Calculated properties

Formula  Symmetry  Functional  Result
AlB2-type tantalum diboride  P6/mmm, No. 191  r2SCAN+rVV10  volume of the conventional unit cell (Z = 1) 27.35 Å³; volume per atom 9.116 Å³
NbO$_{8}$TaV$_{2}$  Imm2, No. 44  PET-OMat-S (machine-learned potential)  volume of the conventional unit cell 278.2 Å³; number of formula units Z 2
O$_{8}$P$_{2}$Rb$_{3}$V  P-3m1, No. 164  r2SCAN+U  volume of the conventional unit cell (14 atoms) 205.0 Å³; volume per atom 14.64 Å³
NiOs3Al4  Im-3m  GGA-PBEsol  volume of the conventional unit cell (Z = 2) 209.8 Å³; volume per atom 13.11 Å³